Calculated properties

| formula | symmetry | functional | result |
|---|---|---|---|
| HgSn5Se6 | C2/m, No. 12 | DFT-PBEsol | conventional cell volume 617.8 Å³; number of atoms in the cell 24 |
| Ga4InAgTe8 | C2, No. 5 | r2SCAN+rVV10 | conventional cell volume (Z = 2) 885.1 Å³ |